| Crystal | Space group | Theory | Result |
|---|---|---|---|
| LaAlTa2O8 | P2 | DFT-r2SCAN | cell volume V (12 atoms) 145.5 Å³ |
| tetragonal BaLu$_2$As$_2$ | No. 139 | OFR2 | unit-cell volume (10 atoms) 281.5 Å³; volume per atom 28.15 Å³ |
| rhombohedral Au$_2$Cl$_3$ | No. 167 | SevenNet-l3i5 (machine-learned potential) | unit cell volume (hexagonal axes, 30 atoms) 704.3 Å³ |
| rhombohedral WTeS | No. 160 | rev-vdW-DF2 | cell volume (hexagonal axes, Z = 6) 389.2 Å³; volume per atom 21.62 Å³ |